DFT results

- CdF4Na4O (P4_2/m, #84): derived from G0W0@HSE06 G0W0 correction to the HSE06 band gap 1.57 eV
- Nb4Sn3 (I4/mmm, #139), Ga on the Sn site (14-fold site), 1 out of 15: vdW-DF3-opt2 (remark: doubtful: it includes the strain energy of another functional's geometry) ΔE_sub -0.2 eV
- Al4AuPt (P4/mmm, #123): r2SCAN meta-GGA interband ε2 at 0.5 eV 34, interband ε2 at 0.75 eV 33, interband ε2 at 1 eV 18, interband ε2 at 1.25 eV 8.4, interband ε2 at 1.5 eV 5.0, interband ε2 at 2 eV 2.4
- Re12Os17 (I-43m): r2SCAN meta-GGA density ρ 21.27 g/cm³, energy above the lowest-energy combination of other phases 298 meV atom⁻¹, cohesive energy per atom 7.68 eV per atom, density of states at the Fermi level 0.93 per eV per atom
- LaMn3O9Sr2 (C2/c, #15): r2SCAN+U shear modulus μ 92.4 GPa, Young's modulus (Y) 236 GPa, lateral contraction ratio ν 0.28, density ρ 6.07 g/cm³, bulk modulus B 175 GPa, A^U 0.51
- Ca5Re2N6 (C2/c): HSE06 hybrid DFT calculated minimum direct band gap 1.05 eV, calculated band gap with SOC 1.06 eV
- MnO3Si (R-3, #148): rigid-ion Morse (force field) lowest optical phonon frequency at Γ (imaginary shown as negative) 161.8 cm-1
- Al3PtSc2 (R-3m, #166): r2SCAN meta-GGA scandium 3d occupation number per atom 1.8, occupied Sc 3d band centre relative to EF -1.71 eV, platinum 5d occupation number per atom 9.0, occupied Pt 5d band centre relative to EF -4.18 eV, aluminum 3p occupation number per atom 2.5, occupied Al 3p band centre relative to EF -3.46 eV
- ordered Hg0.25Zn0.5Cd0.25S0.25Se0.75 (Cm, #8), (001) in-plane biaxial strain of +0.75%: r2SCAN meta-GGA mean atomic volume 25 Å³ per atom
- Hf2Nb3Pd3Ti3Zr (Cmm2, #35): r2SCAN meta-GGA density ρ 9.288 g/cm³, average nearest-neighbor distance 2.806 angstrom, unit-cell edge length a 4.630 angstrom, lattice parameter b 13.89 angstrom, cell parameter along the c axis 6.616 angstrom, average distance from Hf to its 14 nearest neighbors 3.057 angstrom
- SiTe3Ti (R-3, #148): r2SCAN + SOC Ti orbital magnetic moment (spin quantization axis along [−0.08 1 −0.92]) -0.026 μ_B, Ti orbital magnetic moment (spin quantization axis along [−0.11 1 0.13]) -0.013 μ_B
- AuPt5 (110) surface (P4/mmm, #123), d_slab = 7.9 Å: DFT (PBEsol) workfunction 5.7 eV
- Ni3Rh2B2 (C2/m): r2SCAN meta-GGA elastic stiffness C44 127 GPa, elastic stiffness C55 86.1 GPa, elastic stiffness C66 121 GPa, elastic stiffness C15 6.0 GPa, elastic stiffness C25 -20.9 GPa
- Br2C18F10N2S2 (P2_1/c, #14): r2SCAN+rVV10 EFG tensor eigenvalue Vzz for N -8.18 ×10²¹ V/m², EFG asymmetry (N) 0.03, unsigned quadrupole coupling constant (QCC) of N 4.04 MHz, highest NQR transition frequency for N 3.06 MHz, EFG tensor eigenvalue Vzz for S 16.4 ×10²¹ V/m², EFG asymmetry (S) 0.57
- AuSCl (P-1): optPBE-vdW lowest optical phonon frequency at Γ (imaginary shown as negative) 52.89 cm-1
- Al6Ba3Ge2O16 (P1, #1): r2SCAN meta-GGA calculated band gap Eg 4.3 eV